DFT results

Crystal; Symmetry; Functional; Mean atomic volume [Å^3/atom]
C7H4Cl2Se; P21/m; HSE06+D3(BJ); 14